First-principles data

[DFT (r2SCAN)] PmPuO4 [R-3m]: Pu-site m_spin magnitude (incl. SOC, excl. 4f moments) = 2.70 μB, total spin magnetization (SOC included, 4f moments excluded) = 2.90 μB per formula unit